crystal; space group; theory; remark; result
monoclinic Ag1 Bi1 O2; P2₁/m; r²SCAN with spin–orbit coupling; -; undoped conductivity over relaxation time (900 K) 0.0012 ×10¹⁸ per Ω m s
SnSe2; R-3m; r²SCAN with spin–orbit coupling; The undoped crystal's own electrons and holes change the coefficient by 10 μV/K or more up to 10¹⁹ per cm³ at 600 K and up to 10²⁰ at 900 K, and the second set's often at heavier doping and lower temperature too. Those values, of which some even have their sign reversed, hang on the gap, and on giving electrons and holes the same relaxation time. r2SCAN usually makes a gap too narrow. HSE06 gives these bands a gap of 0.95 eV; "undoped conductivity over relaxation time (300 K) 8.5e-05 ×10¹⁸ per Ω m s; undoped conductivity over relaxation time (600 K) 0.077 ×10¹⁸ per Ω m s; undoped conductivity over relaxation time (900 K) 0.91 ×10¹⁸ per Ω m s"
CaCuSb; P63/mmc; r²SCAN with spin–orbit coupling; The undoped crystal's own electrons and holes change the coefficient by 10 μV/K or more up to 10¹⁹ per cm³ at 300 K, up to 10²⁰ at 600 K and up to 10²⁰ at 900 K, and the second set's often at heavier doping and lower temperature too. Those values, of which some even have their sign reversed, hang on the overlap, and on giving electrons and holes the same relaxation time. r2SCAN can close a real gap. HSE06 gives these bands a gap of 0.11 eV; "undoped conductivity over relaxation time (300 K) 5.9 ×10¹⁸ per Ω m s; undoped conductivity over relaxation time (600 K) 10 ×10¹⁸ per Ω m s; undoped conductivity over relaxation time (900 K) 16 ×10¹⁸ per Ω m s"
monoclinic As4 Ca3 Ge2; P2₁/c; r²SCAN with spin–orbit coupling; The undoped crystal's own electrons and holes change the coefficient by 10 μV/K or more up to 10¹⁸ per cm³ at 900 K, and the second set's often at heavier doping and lower temperature too. Those values hang on the gap, and on giving electrons and holes the same relaxation time. r2SCAN usually makes a gap too narrow. In the DFT code and without spin-orbit coupling, HSE06 gives these bands a gap of 1.22 eV; "undoped conductivity over relaxation time (best conducting, 600 K) 0.0015 ×10¹⁸ per Ω m s; undoped conductivity over relaxation time (best conducting, 900 K) 0.049 ×10¹⁸ per Ω m s; undoped conductivity over relaxation time (second, 600 K) 0.00071 ×10¹⁸ per Ω m s; undoped conductivity over relaxation time (second, 900 K) 0.024 ×10¹⁸ per Ω m s; undoped conductivity over relaxation time (third, 600 K) 0.00060 ×10¹⁸ per Ω m s; undoped conductivity over relaxation time (third, 900 K) 0.017 ×10¹⁸ per Ω m s"